Simulation summary

[r2SCAN+rVV10] Ba2BiCuS5 (#36): energy above hull = 102 meV/atom, cohesive energy = 4.17 eV/atom, states at Fermi level = 0.40 per eV per atom, unenhanced Sommerfeld coefficient = 8.46 mJ/(mol K²), density = 5.02 g/cm³, formation energy with spin-orbit coupling = -1.183 eV/atom
[r2SCAN+rVV10] BiSr4Te3 (#221): energy above hull = 105 meV/atom, cohesive energy = 3.91 eV/atom, states at Fermi level = 0.55 per eV per atom, unenhanced Sommerfeld coefficient = 10.40 mJ/(mol K²), density = 5.22 g/cm³, formation energy with spin-orbit coupling = -1.702 eV/atom
[r2SCAN] Ca5YIn6 (Immm): energy above hull = 6 meV/atom, cohesive energy = 3.00 eV/atom, states at Fermi level = 0.47 per eV per atom, unenhanced Sommerfeld coefficient = 13.3 mJ/(mol K²), density = 4.85 g/cm³
[r2SCAN] Sm-type Y: energy above hull = 4 meV/atom, cohesive energy = 4.12 eV/atom, states at Fermi level = 0.78 per eV per atom, unenhanced Sommerfeld coefficient = 1.83 mJ/(mol K²), density = 4.41 g/cm³ [measured: Y (P63/mmc): cohesive energy = 421.3 kJ/mol (atomisation enthalpy at 298 K), Sommerfeld coefficient = 8.2 mJ/(mol K²), density = 4469 kg/m³ (293 K)]
[r2SCAN] CoGaRuSi (#216): energy above hull = 105 meV/atom, cohesive energy = 4.98 eV/atom, states at Fermi level = 0.28 per eV per atom, unenhanced Sommerfeld coefficient = 2.64 mJ/(mol K²), density = 8.89 g/cm³
[r2SCAN] GeInRh (#189): energy above hull = 129 meV/atom, cohesive energy = 4.21 eV/atom, states at Fermi level = 0.39 per eV per atom, unenhanced Sommerfeld coefficient = 2.76 mJ/(mol K²), density = 9.32 g/cm³
[r2SCAN] BaZn2Al4 (Cmmm): energy above hull = 55 meV/atom, cohesive energy = 2.95 eV/atom, states at Fermi level = 0.37 per eV per atom, unenhanced Sommerfeld coefficient = 6.09 mJ/(mol K²), density = 4.37 g/cm³
[r2SCAN] Cu3Ge4RhSr2 (#115): energy above hull = 73 meV/atom, cohesive energy = 4.07 eV/atom, states at Fermi level = 0.47 per eV per atom, unenhanced Sommerfeld coefficient = 11.1 mJ/(mol K²), density = 6.80 g/cm³
[r2SCAN] YZnAl (Pnma): energy above hull = 0.0 meV/atom, cohesive energy = 3.58 eV/atom, states at Fermi level = 0.44 per eV per atom, unenhanced Sommerfeld coefficient = 3.12 mJ/(mol K²), density = 4.92 g/cm³
[r2SCAN] MgAgAuZn2 (Cmcm): energy above hull = 94 meV/atom, cohesive energy = 2.37 eV/atom, states at Fermi level = 0.29 per eV per atom, unenhanced Sommerfeld coefficient = 3.35 mJ/(mol K²), density = 8.76 g/cm³, formation energy with spin-orbit coupling = -0.187 eV/atom
[r2SCAN] SrRh3 (R-3m): energy above hull = 31 meV/atom, cohesive energy = 4.71 eV/atom, states at Fermi level = 1.01 per eV per atom, unenhanced Sommerfeld coefficient = 9.52 mJ/(mol K²), density = 9.01 g/cm³
[r2SCAN+rVV10] Bi4Cu2LaO12Sr3 (#1): energy above hull = 61 meV/atom, cohesive energy = 4.83 eV/atom, states at Fermi level = 0.10 per eV per atom, unenhanced Sommerfeld coefficient = 5.3 mJ/(mol K²), density = 7.51 g/cm³, formation energy with spin-orbit coupling = -1.925 eV/atom